[hybrid DFT (HSE06)] scandium molybdate (Sc2Mo3O12) [No. 60], substitutional carbon impurity at the oxygen site, 8d site (0.17, 0.36, 0.2) (remark: further charges may be stable): (4+/3+) CTL above the VBM = 1.67 eV, (4+/3+) CTL below the CBM = 3.47 eV, (3+/2+) CTL above the VBM = 2.64 eV, (3+/2+) CTL below the CBM = 2.50 eV, (2+/+) CTL above the VBM = 3.39 eV, (2+/+) CTL below the CBM = 1.75 eV
[DD-RSH-CAM] ZnWO3F2 [No. 63], substitutional thulium impurity at the zinc site (remark: further charges may be stable; 4f levels left out): (+/0) CTL above the VBM = 5.69 eV, (+/0) CTL below the CBM = 1.12 eV
[hybrid DFT (HSE06)] melt-quenched amorphous Ge0.3333O0.6667, substitutional carbon impurity at the germanium site, ⟨…⟩ over sites (remark: this method failed its lab check; a learned potential made the glass): (+/0) CTL above the VBM = 1.03 eV, (+/0) CTL below the CBM = 4.19 eV
[r2SCAN with HSE06 band edges] diamond cubic silicon, substitutional sodium: (+/0) CTL above the VBM = 0.48 eV, (+/0) CTL below the CBM = 0.67 eV, (0/-) CTL above the VBM = 1.01 eV, (0/-) CTL below the CBM = 0.14 eV, (-/2-) CTL above the VBM = 1.05 eV, (-/2-) CTL below the CBM = 0.10 eV [measured: Si (Fd-3m): defect level below the conduction band = 0.0315 eV (for Na, donor, electrical)]
[r2SCAN+rVV10 with HSE06 band edges] W3MoSe8 [No. 187], tungsten vacancy defect, Wyckoff site 1a, x = 0, y = 0, z = 0 (remark: further charges may be stable): (+/0) CTL above the VBM = 0.11 eV, (+/0) CTL below the CBM = 1.32 eV, (0/-) CTL above the VBM = 0.54 eV, (0/-) CTL below the CBM = 0.89 eV, (-/2-) CTL above the VBM = 0.76 eV, (-/2-) CTL below the CBM = 0.67 eV
[hybrid DFT (HSE06)] Ca4As3 [No. 55], substitutional nitrogen impurity at the arsenic site, atomic position 8i: 0.16, 0.18, 0.23: (2+/0) CTL above the VBM = 0.31 eV, (2+/0) CTL below the CBM = 0.82 eV
[r2SCAN+rVV10 with HSE06 band edges] HgZn3Se4 [No. 31], hydrogen interstitial: (+/-) CTL above the VBM = 1.46 eV, (+/-) CTL below the CBM = 0.23 eV
[hybrid DFT (HSE06)] wurtzite zinc oxide [No. 186], copper interstitial: (2+/+) CTL above the VBM = 0.69 eV, (2+/+) CTL below the CBM = 1.84 eV, (+/0) CTL below the CBM = 0.03 eV
[hybrid DFT (HSE06)] RbSbS2 [No. 2], substitutional fluorine impurity at the sulfur site, atomic position 2i: 0.33, 0.98, 0.37: (+/-) CTL above the VBM = 1.71 eV, (+/-) CTL below the CBM = 0.99 eV
[DD-RSH-CAM] kyanite (Al2SiO5) [P-1], interstitial H: (+/-) CTL above the VBM = 6.54 eV, (+/-) CTL below the CBM = 3.45 eV
[hybrid DFT (HSE06)] Li2TaNbO6 [No. 146], antisite niobium on the tantalum sublattice (remark: further charges may be stable): (4+/3+) CTL above the VBM = 1.00 eV, (4+/3+) CTL below the CBM = 4.15 eV, (3+/2+) CTL above the VBM = 1.00 eV, (3+/2+) CTL below the CBM = 4.15 eV, (2+/0) CTL above the VBM = 1.00 eV, (2+/0) CTL below the CBM = 4.15 eV
[DD-RSH-CAM] AgCuGa2Te2Se2 [C2], Ag vacancy: (0/-) CTL above the VBM = 0.04 eV, (0/-) CTL below the CBM = 1.49 eV
[hybrid DFT (HSE06)] calcite-type indium borate, substitutional beryllium impurity at the boron site (remark: further charges may be stable): (0/-) CTL above the VBM = 1.04 eV, (0/-) CTL below the CBM = 3.66 eV
[DD-RSH-CAM] KScO2 [No. 166], oxygen vacancy defect (remark: further charges may be stable): (2+/+) CTL above the VBM = 3.76 eV, (2+/+) CTL below the CBM = 3.38 eV, (+/0) CTL above the VBM = 5.23 eV, (+/0) CTL below the CBM = 1.91 eV
[r2SCAN with HSE06 band edges] BaSr2O3 [No. 164], oxygen vacancy defect, 2d (1/3, 2/3, z) with z = 0.82 (remark: further charges may be stable): (2+/+) CTL above the VBM = 2.48 eV, (2+/+) CTL below the CBM = 1.68 eV
[DFT (r2SCAN)] alpha-quartz SiO2 [P3221], Zr on Si's site next to a vacancy of Si (remark: Zr_Si–v_Si(-2) can rearrange into a lower defect; Zr_Si–v_Si(-2) may not be converged; Zr_Si–v_Si(-4) can rearrange into a lower defect; Zr_Si–v_Si(-4) has rearranged away from the named sites; Zr_Si–v_Si(-4) may not be converged; Zr_Si–v_Si can rearrange into a lower defect): (2-/4-) CTL above the VBM = 4.98 eV
[DD-RSH-CAM] MgInAlTe4 [I-4], Mg vacancy (remark: further charges may be stable): (0/-) CTL above the VBM = 0.77 eV, (0/-) CTL below the CBM = 1.74 eV, (-/2-) CTL above the VBM = 1.15 eV, (-/2-) CTL below the CBM = 1.37 eV
[hybrid DFT (HSE06)] zirconium germanate (ZrGeO4) [No. 88], hydrogen interstitial: (+/-) CTL above the VBM = 4.46 eV, (+/-) CTL below the CBM = 1.32 eV
[hybrid DFT (HSE06)] zinc-blende indium phosphide, complex formed by antisite phosphorus on the indium sublattice and a substitutional beryllium impurity at the indium site: (+/0) CTL above the VBM = 1.14 eV, (+/0) CTL below the CBM = 0.21 eV, (0/-) CTL above the VBM = 1.25 eV, (0/-) CTL below the CBM = 0.10 eV
[hybrid DFT (HSE06)] zinc aluminum telluride (ZnAl2Te4) [No. 82], substitutional magnesium impurity at the aluminum site, at (0, 0, 0.5) on the 2b Wyckoff position: (0/-) CTL above the VBM = 0.09 eV, (0/-) CTL below the CBM = 2.35 eV
[r2SCAN with HSE06 band edges] Ag2SiSe3 [No. 14], native silver interstitial: (+/0) CTL above the VBM = 1.66 eV, (+/0) CTL below the CBM = 0.02 eV
[r2SCAN+rVV10 with HSE06 band edges] CsAgO [No. 139], cesium vacancy defect (remark: further charges may be stable): (0/-) CTL above the VBM = 0.63 eV, (0/-) CTL below the CBM = 2.11 eV
[r2SCAN with HSE06 band edges] Cu2ZnSiSe2S2 [No. 5], substitutional magnesium impurity at the copper site: (+/0) CTL above the VBM = 2.03 eV, (+/0) CTL below the CBM = 0.03 eV
[hybrid DFT (HSE06)] RbNbO3 [P4mm], Mo on Nb's site (remark: further charges may be stable): (+/0) CTL above the VBM = 2.26 eV, (+/0) CTL below the CBM = 0.80 eV
[DD-RSH-CAM] scheelite-type potassium periodate, native potassium interstitial (remark: further charges may be stable): (+/0) CTL above the VBM = 5.98 eV, (+/0) CTL below the CBM = 1.52 eV
[hybrid DFT (HSE06)] Ag2SnTeSe2 [No. 36], hydrogen interstitial: (+/0) CTL above the VBM = 0.75 eV, (+/0) CTL below the CBM = 0.00 eV
[PBE0] bixbyite indium(III) oxide, complex formed by an indium vacancy defect and a substitutional silicon impurity at the indium site (remark: the host may rearrange around Si_In–v_In(+2); the host may rearrange around Si_In–v_In(+1)): (2+/+) CTL above the VBM = 1.04 eV
[DD-RSH-CAM] CaZrGeO5 [No. 2], antisite germanium on the zirconium sublattice, Wyckoff site 1a, x = 0, y = 0, z = 0: (2+/+) CTL above the VBM = 0.50 eV, (2+/+) CTL below the CBM = 6.83 eV, (+/0) CTL above the VBM = 2.39 eV, (+/0) CTL below the CBM = 4.93 eV
[hybrid DFT (HSE06)] boron trioxide-II, substitutional carbon impurity at the oxygen site, at (0.21, 0.13, 0.35) on the 8b Wyckoff position (remark: further charges may be stable): (4+/0) CTL above the VBM = 1.46 eV, (4+/0) CTL below the CBM = 9.18 eV, (0/-) CTL above the VBM = 3.67 eV, (0/-) CTL below the CBM = 6.97 eV, (-/2-) CTL above the VBM = 6.79 eV, (-/2-) CTL below the CBM = 3.85 eV
[r2SCAN with HSE06 band edges] CaGa2O4 [Pna21], O vacancy, site 4a at 0.09 0.13 0.52 (remark: further charges may be stable): (2+/0) CTL above the VBM = 2.95 eV, (2+/0) CTL below the CBM = 1.92 eV
[hybrid DFT (HSE06)] SrCaMgSbAs [Cmc21], C on Sb's site: (2+/+) CTL above the VBM = 0.11 eV, (2+/+) CTL below the CBM = 1.45 eV, (+/0) CTL above the VBM = 0.20 eV, (+/0) CTL below the CBM = 1.36 eV, (0/-) CTL above the VBM = 0.78 eV, (0/-) CTL below the CBM = 0.78 eV
[hybrid DFT (HSE06)] monoclinic gallium(III) oxide, complex formed by a substitutional tin impurity at the gallium site and a substitutional magnesium impurity at the gallium site: (+/0) CTL above the VBM = 0.49 eV, (+/0) CTL below the CBM = 3.69 eV